Formula & Symmetry & Functional & Result \\
\hline
rubidium manganese chloride (Rb$_3$MnCl$_7$) & #127 & r2SCAN+U+rVV10 & manganese site moment 3.14 μ_B \\
intermetallic NaAuIn$_2$ & #63 & r2SCAN & stiffness coefficient c$_{11}$ 79.0 GPa; stiffness coefficient c$_{12}$ 36.2 GPa; stiffness coefficient c$_{13}$ 46.3 GPa; stiffness coefficient c$_{22}$ 72.1 GPa; stiffness coefficient c$_{23}$ 35.7 GPa; stiffness coefficient c$_{33}$ 86.7 GPa \\